1. Ba5P2O2 (Ima2, orthorhombic): r²SCAN+rVV10 elastic constant (C11) 64.7 GPa, elastic constant (C12) 38.1 GPa, elastic constant (C13) 32.0 GPa, elastic constant (C22) 65.3 GPa, elastic constant (C23) 34.2 GPa, elastic constant (C33) 63.5 GPa
2. zirconium aluminum gallium nitride Zr6Al2GaN3 (C2/m, monoclinic): HSE bulk modulus 151 GPa
3. Sc2ZnN (P63/mmc): r²SCAN width of the hyperbolic range of photon energy 0.00 eV, chroma C* 8, lightness L* 65, redness a* 8, yellowness b* -2, least plasma energy over polarisations 2.20 eV
4. In4AsPSb2 (I-4), +2% uniaxial strain along [001]: r²SCAN lowest optical phonon at the zone centre (negative if imaginary) 48.69 cm⁻¹
5. CuAuAgIn (P42/mmc): SevenNet-0 (machine-learned potential) volume 17.4 Å³/atom
6. cubic TiN(100)/orthorhombic BaZnOS(010) stack: r²SCAN+rVV10 with HSE06 band edges (remark: this method failed a lab check: a barrier's change between two metals on one substrate) electron barrier 0.26 eV, hole barrier 3.12 eV
7. (010)-oriented AlZnAsS surface (Pca2_1, orthorhombic): r²SCAN surface ionization energy 5.57 eV
8. barium tantalum oxide Ba4Ta2O9 (P-3c1, trigonal): r²SCAN mean Bader charge (Ba) 1.58 e, mean Bader charge (Ta) 2.95 e, mean Bader charge (O) -1.36 e